* RuAl0.5Hf0.5 (Pm-3m), random alloy: r²SCAN enthalpy of mixing -8.9 meV atom⁻¹, solid-solution interaction parameter W -0.071 eV per shared site, crystal density 11.21 g/cc, V/V_Vegard − 1 0.8 %